First-principles data

Q: What does r2SCAN+rVV10 shifted to the HSE06 gap give for C$_4$H$_{16}$Cl$_4$CuN$_2$O$_2$ (C2/c, monoclinic)?
A: The refractive index n (λ → ∞) is 1.64, the clamped-ion dielectric permittivity ε(∞) is 2.68, the n(589 nm) is 1.67, the long-wavelength refractive-index anisotropy is 0.055, the birefringence at 589 nm is 0.071 and the Abbe's number is 23.

Task: estimate the r2SCAN+rVV10 shifted to the HSE06 gap result for TbNd$_3$K$_4$Se$_8$ (R-3m, rhombohedral).
Answer: refractive index n (λ → ∞) 2.30, clamped-ion dielectric permittivity ε(∞) 5.28, n(589 nm) 2.46, long-wavelength refractive-index anisotropy 0.138, birefringence at 589 nm 0.195 and optical absorption edge at 1 μm⁻¹ (direct transitions only) 3.22 eV

Task: estimate the r2SCAN+rVV10 shifted to the HSE06 gap result for AuPd$_2$F$_6$ (C2/m, monoclinic).
Answer: refractive index n (λ → ∞) 2.12, clamped-ion dielectric permittivity ε(∞) 4.51, n(589 nm) 2.87, long-wavelength refractive-index anisotropy 0.462, birefringence at 589 nm 1.067 and optical absorption edge at 1 μm⁻¹ (direct transitions only) 2.08 eV

Q: What does r2SCAN+U shifted to the HSE06 gap give for TiMnO$_3$-II?
A: The refractive index n (λ → ∞) is 2.27, the clamped-ion dielectric permittivity ε(∞) is 5.16, the n(589 nm) is 2.39, the long-wavelength refractive-index anisotropy is 0.132, the birefringence at 589 nm is 0.154 and the Abbe's number is 13.
Experiment gives TiMnO3 (pyrophanite) a refractive index of 2.48 (at 589 nm, anisotropic crystal). Experiment gives TiMnO3 (pyrophanite, R-3) a size of the birefringence of 0.27 (at 589 nm).

Q: What does r2SCAN+rVV10 shifted to the HSE06 gap give for AgLiCs$_2$Cl$_4$ (P4mm, tetragonal)?
A: The refractive index n (λ → ∞) is 1.70, the clamped-ion dielectric permittivity ε(∞) is 2.87, the n(589 nm) is 1.72, the long-wavelength refractive-index anisotropy is 0.003, the birefringence at 589 nm is 0.003 and the Abbe's number is 43.

Q: What does r2SCAN+rVV10 shifted to the HSE06 gap give for m-GaTe?
A: The refractive index n (λ → ∞) is 2.99, the clamped-ion dielectric permittivity ε(∞) is 8.94, the n(589 nm) is 3.48, the long-wavelength refractive-index anisotropy is 0.073, the birefringence at 589 nm is 0.148 and the optical absorption edge at 1 μm⁻¹ (direct transitions only) is 1.98 eV.
When it is measured, the electronic permittivity is 6.2.

Task: estimate the r2SCAN+rVV10 shifted to the HSE06 gap result for Cs2AgAcCl6 (Fm-3m).
Answer: refractive index n (λ → ∞) 1.70, clamped-ion dielectric permittivity ε(∞) 2.90, n(589 nm) 1.73, Abbe's number 43, optical absorption edge at 1 μm⁻¹ (direct transitions only) 5.46 eV and calculated onset energy in excess of the band gap E$_g$ 0.64 eV

Task: estimate the r2SCAN shifted to the HSE06 gap with spin–orbit coupling result for TlNaCsBr$_3$ (P2$_1$/m, monoclinic).
Answer: refractive index n (λ → ∞) 1.89, clamped-ion dielectric permittivity ε(∞) 3.57, n(589 nm) 1.96, long-wavelength refractive-index anisotropy 0.077, birefringence at 589 nm 0.092 and Abbe's number 17

Q: What does r2SCAN+U+rVV10 shifted to the HSE06 gap give for Cs2MnGeBr6 (Fm-3m)?
A: The refractive index n (λ → ∞) is 2.09, the clamped-ion dielectric permittivity ε(∞) is 4.37, the n(589 nm) is 2.21, the Abbe's number is 11, the optical absorption edge at 1 μm⁻¹ (direct transitions only) is 3.11 eV and the calculated onset energy in excess of the band gap E$_g$ is 0.33 eV.

Task: estimate the r2SCAN shifted to the HSE06 gap result for Cu$_2$LuDyO$_2$Se$_2$ (P4mm, tetragonal).
Answer: refractive index n (λ → ∞) 2.61, clamped-ion dielectric permittivity ε(∞) 6.81, n(589 nm) 2.80, long-wavelength refractive-index anisotropy 0.081, birefringence at 589 nm 0.152 and optical absorption edge at 1 μm⁻¹ (direct transitions only) 2.33 eV

Q: What does r2SCAN shifted to the HSE06 gap with spin–orbit coupling give for Sr2ZnUO6 (P21/c)?
A: The refractive index n (λ → ∞) is 2.00, the clamped-ion dielectric permittivity ε(∞) is 4.00, the n(589 nm) is 2.05, the long-wavelength refractive-index anisotropy is 0.013, the birefringence at 589 nm is 0.014 and the Abbe's number is 31.

Q: What does r2SCAN+U shifted to the HSE06 gap give for LuVO3 (Pnma)?
A: The refractive index n (λ → ∞) is 2.19, the clamped-ion dielectric permittivity ε(∞) is 4.79, the n(589 nm) is 2.30, the long-wavelength refractive-index anisotropy is 0.086, the birefringence at 589 nm is 0.152 and the optical absorption edge at 1 μm⁻¹ (direct transitions only) is 2.49 eV.